{"formula": "ZrGeO4", "sg": "R-3m, #166", "xc": "PBEsol", "calculated band gap [eV]": 1.73}
{"formula": "Hf3TaCN3", "sg": "P4/mmm, #123", "xc": "HSE06", "calculated band gap [eV]": 0.00}
{"formula": "Hf2NbCN2", "sg": "I4mm, #107", "xc": "HSE06", "calculated band gap [eV]": 0.00}
{"formula": "La2NS", "sg": "C2/m", "xc": "HSE06", "calculated band gap [eV]": 0.00}
{"formula": "V6Ga2C", "sg": "I4/mmm, #139", "case": "(100) biaxial strain, ε = +0.75%", "xc": "r2SCAN", "calculated band gap [eV]": 0.00}
{"formula": "LaBO3", "sg": "Cmcm, #63", "xc": "HSE06", "calculated band gap [eV]": 6.45}
{"formula": "Hg3BeTe4", "sg": "P-43m", "xc": "G0W0 with spin-orbit coupling", "calculated band gap [eV]": 0.59}
{"formula": "S", "sg": "P3_121, #152", "xc": "HSE06", "calculated band gap [eV]": 2.94, "measured": "S (Fddd): band gap 2.5 eV"}
{"formula": "ordered Mg0.25Hg0.75Te", "sg": "P-43m, #215", "xc": "MGGAC", "calculated band gap [eV]": 1.20}
{"formula": "Cs2HfBr5I", "sg": "I4mm, #107", "case": "ε_biax = +2% in the (110) plane, all other strains zero", "xc": "sX-LDA", "calculated band gap [eV]": 3.34}
{"formula": "Sr7Al3N2", "sg": "Cmmm, #65", "xc": "r2SCAN", "calculated band gap [eV]": 0.00}
{"formula": "D022 VPt3", "sg": "I4/mmm", "xc": "optPBE-vdW", "calculated band gap [eV]": 0.00}
{"formula": "Ba3S2", "sg": "R-3m, #166", "xc": "HSE06", "calculated band gap [eV]": 0.00}
{"formula": "Ba2CaPbSe4", "sg": "P2/m, #10", "xc": "HSE06", "calculated band gap [eV]": 2.65}
{"formula": "HfMnNiAl5", "sg": "I4mm", "xc": "r2SCAN", "calculated band gap [eV]": 0.00}
{"formula": "KSn2Cl5", "sg": "I4/mcm, #140", "xc": "HSE06", "calculated band gap [eV]": 3.74}
{"formula": "Hf5Ir3", "sg": "P6_122, #178", "xc": "r2SCAN", "calculated band gap [eV]": 0.00}
{"formula": "LiFeInF6", "sg": "P42nm", "xc": "r²SCAN+U", "calculated band gap [eV]": 2.18}
{"formula": "Li6BiSb", "sg": "Pmmn, #59", "case": "(2+2) SL", "xc": "HSE06", "calculated band gap [eV]": 0.95}
{"formula": "NaEuO2", "sg": "C2/c, #15", "xc": "HSE06", "calculated band gap [eV]": 3.12}
{"formula": "ZnCoP2O7", "sg": "P1", "xc": "HISS", "calculated band gap [eV]": 6.40}
{"formula": "Ca2AlF7", "sg": "Pnma, #62", "xc": "HSE06", "calculated band gap [eV]": 9.60}
{"formula": "BaCuSbSe3", "sg": "P21/m", "xc": "HISS", "calculated band gap [eV]": 1.62}
{"formula": "CsBr4", "sg": "P2_1/c, #14", "xc": "HSE06", "calculated band gap [eV]": 3.11}